wurtzite BeS by r²SCAN -> unit cell volume (Z = 2) 57.84 Å³